Computed values

Formula; Method; Remark; Hole barrier [eV]
P4/mmm CoPt(100) on Fm-3m ZrO2(110); r²SCAN+rVV10 with HSE06 band edges; this method failed a lab check: a barrier's change between two metals on one substrate; 3.50